First-principles data

Crystal & Space group & Case & Functional & Remark & Result \\
\hline
Hf2RuIr & No. 123 & - & r2SCAN meta-GGA & - & density of states at the Fermi level 0.53 per eV per atom \\
alpha-cristobalite BeF2 & No. 92 & - & r2SCAN meta-GGA & - & E(VB) − E(VB−1) 0.17 eV \\
Sc2Se3 & No. 70 & small hole polaron & r2SCAN meta-GGA & no self-trapped carrier was found & energy gain upon self-trapping 0.00 eV \\
monoclinic ZrO2 & P21/c & La on Zr's site next to La on Zr's site & HSE06 hybrid DFT & the host may rearrange around La_Zr–La_Zr(+2); the host may rearrange around La_Zr(+2) & association energy (Fermi level at the host's own trapped hole's level, positive = bound) 0.54 eV \\
1T-VSe2 & No. 164 & - & r²SCAN+rVV10 & the magnetic order is undecided & largest local moment 1.23 μ_B; μ0M 0.20 T; magnitude of the spin polarisation of the Fermi-level density of states 83 %; energy of the lowest non-ferromagnetic order relative to the ferromagnetic state 3.2 meV per magnetic atom \\
tetragonal ThOSe(001) grown on tetragonal InGaP2(001) [zincblende (100)] & - & - & r²SCAN+rVV10 & - & interface separation energy 0.80 J m⁻²; smallest cross-interface atomic separation 2.69 Å; interfacial dipole 0.06 eV \\
TaNb3Ga2B2 & No. 156 & - & r2SCAN meta-GGA & - & average interband contribution to Im(ε) in the 800–2500 nm range 27 \\
In4Bi3Sb & No. 99 & - & r²SCAN+rVV10 & - & bulk modulus B 36 GPa \\